First-principles data

Y2SiO4(CO3) (space group P-1) by r2SCAN shifted to the HSE06 gap → onset of direct absorption at 1 per μm 7.05 eV, calculated onset above band gap 0.17 eV, onset of direct absorption at 10 per μm 7.67 eV, direct absorption at 589 nm 0.00 per μm, efficiency of an ideal solar cell 0.5 μm thick by direct absorption 0.0 %
ZnInSnCl5 (space group C2/c) by r2SCAN+rVV10 shifted to the HSE06 gap → onset of direct absorption at 1 per μm 3.93 eV, calculated onset above band gap 0.16 eV, onset of direct absorption at 10 per μm 4.14 eV, direct absorption at 589 nm 0.00 per μm, efficiency of an ideal solar cell 0.5 μm thick by direct absorption 0.1 %